β-Al2TiO5 (Cmcm), +1.2% uniaxial deformation along [010] by r²SCAN => elastic strain energy 1.313 meV per atom, uniaxial stress (+ tensile, − compressive) 3.453 GPa
rhombohedral Li3Ta5V3Fe3Co5Si8(11-20) (R3m), treated as non-magnetic by r²SCAN => γ_surf 2.77 J/m²
trigonal La2Pt3PdSn2 (P3m1) by rMS-RPBEl (remark: doubtful: it includes the strain energy of another functional's geometry) => ΔEf -0.96 eV/atom
BiRhS (P213), (210) surface by r2SCAN+rVV10 => γ_surf 1.22 J/m²
tetragonal MgIn2GeN4 (I-42m) by r2SCAN+D3(BJ)-ATM (remark: doubtful) => ⟨ε∞⟩ 6.026, long-wavelength index of refraction (isotropic average) 2.455
tetragonal Ti3NiRu2 (P4/mmm) by r²SCAN => computed band gap 0.00 eV
NiRu3As4 (Pm) by r²SCAN => interband ε2 at 3 eV 16, interband ε2 at 5 eV 15
hexagonal CrMnP (P-62m) by r²SCAN => plasma energy ħω_p 2.10 eV, RMS Fermi velocity 2.67 ×10⁵ m/s, resistivity–mean free path product (ρλ) 32.9 ×10⁻¹⁶ Ω m², smallest intraband plasma frequency 1.83 eV, maximum Drude plasma frequency 2.55 eV, resistivity–mean free path product along the best axis 22.6 ×10⁻¹⁶ Ω m²
P42/mnm FeF2(110) on Fm-3m MgO(100) by r2SCAN+rVV10 => work of separation per unit area 1.13 J/m², minimum distance across the interface d_min 1.95 Å, interface dipole potential step ΔV 2.02 eV
orthorhombic AgAlO2 by r²SCAN => na 1.957, n (E ∥ b) 1.959, refractive index for light polarized along the c axis 1.973
CoAl2O4 spinel by r2SCAN+U => effective mass of electrons 4.50 m₀
LiBiOS (Pca21) by r2SCAN+rVV10 => exfoliation energy 26.9 meV Å⁻², E_exf 53 meV per atom, ionization potential of the 2D sheet 5.18 eV, single-layer electron affinity 3.36 eV